Computed values

compound; space group; theory; result
monoclinic W2S3Se; Pm; MACE-MPA-0+D3(BJ) (machine-learned potential); "volume of the unit cell 220.0 Å³; number of formula units Z 2; volume per atom 18.34 Å³"
Pb5Si2C; P3m1; LAK; "volume of the unit cell 245.3 Å³; number of formula units Z 1"
Rb4BiAl(IO3)10; C2; r2SCANh; "volume of the unit cell 1604 Å³; number of formula units Z 2; volume per atom 17.44 Å³"
orthorhombic cobalt aluminum gallium silicide (Co2Al2GaSi); Imma; GAM; "volume of the unit cell 313.1 Å³; number of atoms in the cell 24"
monoclinic lithium nickel chromium oxide (LiNi4CrO6); C2/m; r2SCAN+U+rVV10; "volume of the unit cell (24 atoms) 213.8 Å³; volume per atom 8.910 Å³"
hexagonal molybdenum nitride (MoN); P63/mmc; DFT (PBEsol); "volume of the unit cell (Z = 6) 149.2 Å³; volume per atom 12.43 Å³"
monoclinic Mn4Co8Al2SnSi; C2/m; MACE-MPA-0 (machine-learned potential); "volume of the unit cell 382.7 Å³; number of formula units Z 2"
tetragonal ordered Hf0.5Ti0.5O2; P-4m2; SevenNet-l3i5 (machine-learned potential); volume of the unit cell (6 atoms) 64.04 Å³
bromellite (BeO); -; DFT (PBEsol); "volume of the unit cell 27.56 Å³; number of atoms in the cell 4"
orthorhombic ordered Cd0.2Hg0.8S0.4Se0.6; Imm2; Stillinger-Weber (force field); volume of the unit cell (20 atoms) 536.3 Å³
monoclinic Al4AsSbBi2; P2/m; HSEsol; "volume of the unit cell 181.3 Å³; number of formula units Z 1"
orthorhombic Mg4NiSiH4; Amm2; r2SCAN meta-GGA; "volume of the unit cell 265.6 Å³; number of atoms in the cell 20"
rhombohedral aluminum indium gallium oxide (AlIn2GaO6); R3; MACE-MPA-0+D3(BJ) (machine-learned potential); "volume of the unit cell (hexagonal axes) 329.6 Å³; number of formula units Z 3"
orthorhombic Si2GeO6; C222; revPBE; "volume of the unit cell 270.7 Å³; number of formula units Z 2"
monoclinic SnSiO4; P2; PBE+D3(BJ); "volume of the unit cell 265.6 Å³; number of formula units Z 3; volume per atom 14.76 Å³"
MnCoRuAl; F-43m; r2SCAN meta-GGA; "volume of the unit cell (16 atoms) 201.6 Å³; volume per atom 12.60 Å³"
cubic intermetallic In3Ga; Fm-3m; PET-OMat-S (machine-learned potential); "volume of the unit cell 411.7 Å³; number of formula units Z 4; volume per atom 25.73 Å³"
MoAgZn2; P4/mmm; r2SCAN meta-GGA; "volume of the unit cell 59.84 Å³; number of formula units Z 1; volume per atom 14.96 Å³"
tetragonal silver copper iodide (AgCu2I4); P-42m; DFT (PBEsol); "volume of the unit cell (Z = 1) 215.2 Å³; volume per atom 30.75 Å³"
orthorhombic intermetallic Pr3Os; Pnma; r2SCAN meta-GGA; "volume of the unit cell (16 atoms) 487.2 Å³; volume per atom 30.45 Å³"
AgAlS2; R-3m; MACE-MPA-0 (machine-learned potential); "volume of the unit cell (hexagonal axes, 12 atoms) 241.6 Å³; volume per atom 20.13 Å³"
Co2Al2Ge; P-3m1; r2SCAN meta-GGA; "volume of the unit cell 65.99 Å³; number of formula units Z 1"
tetragonal LaVO4; I41/amd; PET-MAD-S 1.6 (machine-learned potential); "volume of the unit cell (Z = 4) 364.1 Å³; volume per atom 15.17 Å³"
Ni11V6O26; P-1; r2SCAN+U; "volume of the unit cell 451.5 Å³; number of formula units Z 1"